Simulation summary

DFT-PBEsol gives Zr$_3$TiPb$_2$O$_4$ (Amm2, orthorhombic) (remark: doubtful) a volume of the conventional unit cell of 311.8 Å³ and a number of formula units Z of 2.
MACE-MPA-0 (machine-learned potential) gives BaSbAsO$_6$ (P312, trigonal) a volume of the conventional unit cell of 137.1 Å³ and a number of atoms in the cell of 9.
DFT-r2SCAN predicts that Ca$_2$SnSe$_4$ (Pnma, orthorhombic) has a volume of the conventional unit cell of 855.4 Å³ and a number of atoms in the cell of 28.
DFT-PBEsol predicts that cubic Sr2NiWO6 (Fm-3m) has a volume of the conventional unit cell of 481.9 Å³ and a number of formula units Z of 4.